## MgAlO(PO4) (P21/c)
r2SCAN results
root-mean-square displacement of Mg along one axis at 298 K: 0.080 Å
root-mean-square displacement of Al along one axis at 298 K: 0.070 Å
root-mean-square displacement of P along one axis at 298 K: 0.067 Å
root-mean-square displacement of O along one axis at 298 K: 0.089 Å